Computed values

crystal; space group; functional; isobaric heat capacity C_p at 300 K (PBEsol) [J/(mol K)]
ZnAl3Sb4; P-43m; PBEsol, quasi-harmonic to first order, at constant pressure; 188.8